V6PtAl intermetallic [Pm-3] by DFT (r2SCAN) -> N(EF) including spin-orbit coupling 1.05 per eV per atom, cohesion energy calculated with SO coupling 4.93 eV/atom
zirconium titanium antimonide ZrTiSb [Pnma] by DFT (r2SCAN) -> N(EF) including spin-orbit coupling 0.50 per eV per atom
Co3Ni2Pt4 [C2/m] by DFT (r2SCAN) -> N(EF) including spin-orbit coupling 0.72 per eV per atom, cohesion energy calculated with SO coupling 4.95 eV/atom
Ti5CuSn3 intermetallic [P6_3/mcm] by DFT (r2SCAN) -> N(EF) including spin-orbit coupling 0.64 per eV per atom
CoPt intermetallic [Pmma] by DFT (r2SCAN) -> N(EF) including spin-orbit coupling 0.70 per eV per atom, cohesion energy calculated with SO coupling 5.01 eV/atom
Sc8PtAg2 [C2/m] by DFT (r2SCAN) -> N(EF) including spin-orbit coupling 0.45 per eV per atom
YbRhIn2 intermetallic [Cmcm] by DFT (r2SCAN) -> N(EF) including spin-orbit coupling 1.50 per eV per atom
BaIrSn2 intermetallic [Cmcm] by DFT (r2SCAN) -> N(EF) including spin-orbit coupling 0.45 per eV per atom